Compound	Symmetry	Method	Remark	Result
yellow-phase SnRbI3	-	r²SCAN+rVV10	-	unit-cell volume (20 atoms) 825.0 Å³; volume per atom 41.25 Å³
Ru3Ti	#221	r²SCAN+SOC	-	unit-cell volume 55.99 Å³; number of atoms in the cell 4
InLuO3	#62	r2SCAN	-	unit-cell volume (Z = 4) 252.0 Å³; volume per atom 12.60 Å³
Mn4ZnO8	#166	PBEsol	-	unit-cell volume (hexagonal axes) 408.0 Å³; number of formula units Z 3
Na2MnS2O8	#15	r²SCAN+U	-	unit-cell volume 634.4 Å³; number of formula units Z 4
AuRaSF	#129	r2SCAN	-	unit-cell volume (8 atoms) 177.6 Å³; volume per atom 22.20 Å³
Mg3K2SiP4	#21	r2SCAN	-	unit-cell volume (Z = 2) 483.7 Å³
Zr2SrCaO6	#38	PBEsol	-	unit-cell volume 282.3 Å³; number of formula units Z 2
wurtzite InAs	P63mc	PBEsol	-	unit-cell volume (Z = 2) 113.0 Å³; volume per atom 28.24 Å³
Ag6GeSO8	#141	r2SCAN	-	unit-cell volume 890.4 Å³; number of atoms in the cell 64
YSc2AlN4	C2/m	PET-MAD-S 1.6 (machine-learned potential)	-	unit-cell volume (16 atoms) 184.4 Å³
FeTlK2O4	#82	PBEsol+U	not the ground state	unit-cell volume 275.4 Å³; number of atoms in the cell 16
GaCuBa2	#11	r2SCAN	-	unit-cell volume 263.1 Å³; number of formula units Z 2
IrNaF6	#148	PBEsol	doubtful: two programs disagree under PBEsol	unit-cell volume (hexagonal axes) 390.8 Å³; number of atoms in the cell 24
AuSrSi3	#107	rVV10	-	unit-cell volume (Z = 2) 201.9 Å³
Sr2PtO4	Cmmm	r2SCAN	-	unit-cell volume (Z = 2) 237.0 Å³
CaRb2Cl2Br2	#139	r2SCAN	-	unit-cell volume (14 atoms) 494.6 Å³; volume per atom 35.33 Å³
Ti2TaCo	P4/mmm	MACE-MPA-0 (machine-learned potential)	-	unit-cell volume 61.37 Å³; number of atoms in the cell 4
Ta3Sc5N6	#166	r2SCAN	-	unit-cell volume (hexagonal axes) 515.3 Å³; number of formula units Z 3; volume per atom 12.27 Å³
tetragonal InTe	-	PET-MAD-S 1.6 (machine-learned potential)	-	unit-cell volume (Z = 8) 530.5 Å³
Al7AgY24O48	#8	r2SCAN	-	unit-cell volume 2104 Å³; number of formula units Z 2
AuRu4Zr5	#123	r2SCAN	-	unit-cell volume 178.6 Å³; number of atoms in the cell 10
Zn2Hg2STe3	#6	LDA	-	unit-cell volume 225.3 Å³; number of atoms in the cell 8
ZrV2Al4	I4/mmm	r2SCAN	-	unit-cell volume (14 atoms) 225.0 Å³